First-principles data

Within r2SCAN, LaAuZnP2 (space group P3m1, No. 156) is found to have a V_zz at the La nucleus of 1.40 ×10²¹ V/m², a La quadrupolar asymmetry parameter η_Q of 0.00, a La quadrupolar coupling constant C_Q (absolute value) of 6.99 MHz, a highest pure quadrupole resonance frequency of lanthanum of 1.50 MHz, a V_zz at the Zn nucleus of -0.87 ×10²¹ V/m² and a Zn quadrupolar asymmetry parameter η_Q of 0.00. Within r²SCAN+rVV10, C4H11ClSi (space group Pna2_1, No. 33) is found to have a V_zz at the Si nucleus of 1.98 ×10²¹ V/m², a Si quadrupolar asymmetry parameter η_Q of 0.11, a V_zz at the Cl nucleus of 34.6 ×10²¹ V/m², a Cl quadrupolar asymmetry parameter η_Q of 0.02, a Cl quadrupolar coupling constant C_Q (absolute value) of 68.3 MHz and a highest pure quadrupole resonance frequency of chlorine of 34.1 MHz. Within r2SCAN, TbCuAl (space group P-62m, No. 189) is found to have a V_zz at the Al nucleus of 0.64 ×10²¹ V/m², an Al quadrupolar asymmetry parameter η_Q of 0.08, an Al quadrupolar coupling constant C_Q (absolute value) of 2.27 MHz and a highest pure quadrupole resonance frequency of aluminum of 0.680 MHz. Sr2Ca (space group I4/mmm) was studied in r2SCAN, where its V_zz at the Sr nucleus equals -0.43 ×10²¹ V/m², its Sr quadrupolar asymmetry parameter η_Q equals 0.00, its Sr quadrupolar coupling constant C_Q (absolute value) equals 3.21 MHz, its highest pure quadrupole resonance frequency of strontium equals 0.535 MHz, its V_zz at the Ca nucleus equals 0.24 ×10²¹ V/m² and its Ca quadrupolar asymmetry parameter η_Q equals 0.00.